First-principles data

## intermetallic Ni2VGa (Fm-3m)
optB88-vdW results
conventional cell volume: 194.6 Å³
number of atoms in the cell: 16

## NaPrSeS (P4/mmm)
r2SCAN+rVV10 results
conventional cell volume (Z = 1): 102.1 Å³
volume per atom: 25.52 Å³

## CsCu3O4 (cesium copper oxide) (Cmmm)
PBE results
conventional cell volume (16 atoms): 299.0 Å³

## Zn2Cd2S2SeTe (Aem2)
GAM results
conventional cell volume: 873.8 Å³
number of formula units Z: 4
volume per atom: 27.31 Å³